DFT results

r²SCAN gives FeSb₂O₆ (P4₂/mnm) (remark: the magnetic order is undecided) a maximum on-site magnetic moment of 3.54 μB, a μ_0M_s of 0.47 T, a modulus of the electron spin polarization P(EF) of 85 % and an E(lowest non-FM order) − E(FM) of 3 meV per magnetic atom.
r²SCAN predicts that Pd₆Ag₂BAs (R3̄) has a real permittivity ε′ at 633 nm of 0.70 and a dielectric loss factor ε″ at 633 nm wavelength of 21.
r²SCAN gives ZrV₂Al₄ (I4/mmm) an unsigned quadrupole coupling constant (QCC) of V of 7.02 MHz, a position of the highest-frequency peak in the vanadium NQR spectrum of 1.50 MHz, an EFG tensor eigenvalue Vzz for Al of -2.02 ×10²¹ V/m², a (Vxx − Vyy)/Vzz at the Al site of 0.09, an unsigned quadrupole coupling constant (QCC) of Al of 7.18 MHz and a position of the highest-frequency peak in the aluminum NQR spectrum of 2.15 MHz.
GGA-PBEsol predicts that ordered In₀.₂Al₀.₈P (R3m) ((0001)-plane biaxial strain: +0.5%) has a wavenumber of the lowest-lying optical phonon at the Brillouin zone centre (negative if imaginary) of 49.21 cm-1.
r²SCAN gives Ca₂Zn₂Ga (C2/c) an unscreened free-electron (Drude) plasma energy of 3.17 eV, a minimum principal-axis bare plasma energy ħω_p,min of 3.03 eV, a lowest volume plasmon energy Ep of 11.65 eV, a plasmonic FOM (−Re ε/Im ε) at 633 nm of 0.83, an αs (opaque sample) of 34 % and a visible transmittance T_vis at a film thickness of 10 nm of 31 %.
r2SCAN with HSE06 band edges gives O vacancy in Y2Si2O7 (P21/m) (site 4f at 0.33 0.08 0.59, in the growth that favours it most) (remark: further charges may be stable) an energy of formation for net charge +2 with the electron chemical potential at the VBM of -5.27 eV, an energy of formation for net charge +1 with the electron chemical potential at the VBM of -1.66 eV, an energy of formation for net charge 0 with the electron chemical potential at the VBM of 1.46 eV and an energy of formation for net charge -1 with the electron chemical potential at the VBM of 7.66 eV.
HSE06 with spin-orbit coupling where it matters, over all directions gives SnF3 (Fm-3m) an average electron effective mass of 0.52 mₑ.
r²SCAN predicts that Pd₄Pt₂Zn (C2/m) has a CIE L* of 87, a redness (a*) of 1, a b* (CIELAB color) of 4 and a CIELAB chroma of 4.
r²SCAN predicts that B2 IrAl (Pm-3m) has a highest phonon energy ħω_max of 54 meV.
r²SCAN gives the TiSi₂/CdS(0001) interface a γ_int of 0.724 J/m^2.
r2SCAN+rVV10 predicts that MgAl₂Se₄ (R3̄m) has a volume per atom of 24.0 A^3/atom.
r²SCAN gives ordered W₀.₇₅Mo₀.₂₅O₃ (Pmmm) ((010)-plane biaxial strain: -0.8%) (remark: doubtful) an average electron effective mass of 0.26 mₑ.
r²SCAN predicts that Y3RuIn (Fmmm) has a ρ × λ (worst axis) of 30.7 ×10⁻¹⁶ Ω m².
r2SCAN with HSE06 band edges gives Li on Sr's site in Ba6SrZr(BO3)6 (R-3) (remark: further charges may be stable) an unpaired-electron count n_unp at a net charge of 0 of 1 and an unpaired-electron count n_unp at a net charge of -1 of 0.00.
r²SCAN gives MgBi₄O₈ (P1̄) ((001) in-plane biaxial strain of +2%, no out-of-plane cell relaxation) a wavenumber of the lowest-lying optical phonon at the Brillouin zone centre (negative if imaginary) of 29.71 cm-1.
HSE predicts that a neutral F interstitial in ZnTiN2 (I-42d) (40-atom cell) has a calculated largest energy gap near the Fermi level of 2.487 eV, a calculated HOMO-LUMO energy gap ΔEHL of 0.000 eV and a largest local spin magnetic moment μ_spin of 0.142 μB.
r²SCAN gives Ca₃MgGa (Cmcm) a real permittivity ε′ at 633 nm of -7.4 and a dielectric loss factor ε″ at 633 nm wavelength of 8.9.
r²SCAN gives Al₂Nb₄MoW₅ (Cm) a vL (polycrystal) of 5.090 km s⁻¹, a speed of sound (shear waves, polycrystal) of 2.371 km s⁻¹ and an elastic Debye temperature θD of 313.2 K.
r²SCAN gives HfZr2Cu (P4/mmm) a length of lattice vector a of 3.167 Å, a cell parameter along the c axis of 7.968 Å, a crystallographic density Dx of 8.818 g/cm3, an average nearest-neighbor distance ⟨dNN⟩ of 2.929 Å and an average distance from Zr to its 13 nearest neighbors of 3.095 Å.
r²SCAN gives neutral Vac_As in YNbAsO (P4/nmm) (32-atom supercell) a DOS within ~0.4 eV of EF of 0.375 states/eV per atom.
r²SCAN predicts that the (110) surface of rock-salt SnAs (Fm-3m) (ending in SnAs over SnAs) has a tensile surface stress τ averaged over in-plane directions of 0.8 N/m.
r²SCAN predicts that ScMn2Al (P4mm) has a width of the hyperbolic region of 0.00 eV and a mean ε2 over 800–2500 nm (interband only, no Drude term) of 36.
r²SCAN gives Sr₂PdPt (P2₁/m) an EFG tensor eigenvalue Vzz for Pd of 7.40 ×10²¹ V/m², a (Vxx − Vyy)/Vzz at the Pd site of 0.57, an unsigned quadrupole coupling constant (QCC) of Pd of 118 MHz and a position of the highest-frequency peak in the palladium NQR spectrum of 33.6 MHz.
r²SCAN predicts that Ba₂IrPdGe (P4/nmm) has an absorptive part of the interband relative permittivity at 0.5 eV of 30, an absorptive part of the interband relative permittivity at 0.75 eV of 20, an absorptive part of the interband relative permittivity at 1 eV of 12, an absorptive part of the interband relative permittivity at 1.25 eV of 17, an absorptive part of the interband relative permittivity at 1.5 eV of 14 and an absorptive part of the interband relative permittivity at 2 eV of 12.
r2SCAN+rVV10 gives C₂₈H₃₄CuN₄O₆ (P1̄) a volume per atom of 9.1 A^3/atom.
r2SCAN+rVV10 predicts that Tl₂Cr₂USe₆ (C2/m) has a μ_0M_s of 0.32 T.
HSE predicts that CrPt₄AuP (P4/mmm) (in the unit cell of CrPt₄CoP) has a calculated energy gap of 0.00 eV.
r²SCAN gives Nb₃PdAu (I4mm) a single-crystal elastic constant C11 of 257 GPa, a single-crystal elastic constant C12 of 169 GPa, a single-crystal elastic constant C13 of 141 GPa, a single-crystal elastic constant C33 of 280 GPa, a single-crystal elastic constant C44 of 56.9 GPa and a single-crystal elastic constant C66 of 88.5 GPa.
GGA-PBEsol predicts that ilmenite-type lithium niobate (shear strain of +3% between the [11̄00] and [112̄0] directions) has a wavenumber of the lowest-lying optical phonon at the Brillouin zone centre (negative if imaginary) of 167.2 cm-1.
r²SCAN predicts that monoclinic silicon pyrophosphate (temperature: 300 K) has a cutoff frequency for 50% of the phonon heat transport in 100 nm grains of 138 cm-1 and a cutoff frequency for 90% of the phonon heat transport in 100 nm grains of 420 cm-1.
r²SCAN gives YMgZn (Pnma) an Y–Zn nearest-neighbor distance of 2.93 Å and a Mg–Zn nearest-neighbor distance of 3.01 Å.
r²SCAN gives MgBeS2 (Pna21) a volume per atom of 18.2 A^3/atom.